Calculations on tetragonal TaTiCo6 in I4mm (1/1 superlattice) with EAM (force field) yield a G_Hill of 66.16 GPa, a Young's modulus (Voigt–Reuss–Hill average) of 177.3 GPa, a largest normal-mode wavenumber at the simulation cell's Brillouin-zone center of 322.4 cm⁻¹, a Poisson's ratio from the Hill-averaged bulk and shear moduli of 0.340, a longitudinal sound velocity vl (polycrystalline) of 5.307 km s⁻¹ and a vt (polycrystal) of 2.614 km s⁻¹. With r²SCAN, we obtain for monoclinic FeAuSb4 in P21/c a DOS(EF) (with SOC) of 0.40 per eV per atom. Calculations on cubic MgAgIn in F-43m with optPBE-vdW yield an elastic stiffness coefficient c44 of 14.27 GPa, a Poisson's ratio from the Hill-averaged bulk and shear moduli of 0.374, a longitudinal sound velocity vl (polycrystalline) of 3.371 km s⁻¹, a vt (polycrystal) of 1.514 km s⁻¹ and a Debye temperature from elastic wave velocities of 176.8 K. With HSE06, we obtain for HgCd2Te2Se in Cmc21 a calculated band gap of 1.0 eV. With r²SCAN, we obtain for orthorhombic Hf2ZrFe4Si4 in Immm (remark: metallic, and in good metals electrons carry most of the heat) a bulk modulus divided by modulus of rigidity of 1.51, a longitudinal sound velocity of 5.97 km s⁻¹, a transverse acoustic velocity of 3.54 km s⁻¹, a Debye-averaged speed of sound of 3.92 km s⁻¹, a TD of 478 K and a minimal lattice thermal conductivity (k_min) of 1.2 W/(m K). Calculations on orthorhombic Fe6AlGe in Cmmm with r²SCAN yield a ⟨q_Bader⟩(Fe) of -0.15 e, a ⟨q_Bader⟩(Al) of 1.37 e and a ⟨q_Bader⟩(Ge) of -0.45 e. With r²SCAN, we obtain for YNi4Zn8 in I4/mmm a B0 of 126 GPa. Calculations on tetragonal Y5In4Al in P4/mmm with r²SCAN yield an optical absorption per unit volume of a small spherical particle in water between 400 and 700 nm of 14 μm²/μm³ and an optical absorption per unit volume of a small spherical particle in water between 700 and 1350 nm of 3.6 μm²/μm³.